1. La2Pd2O5 (#84): r2SCAN unit cell volume 253.3 Å³, number of formula units Z 2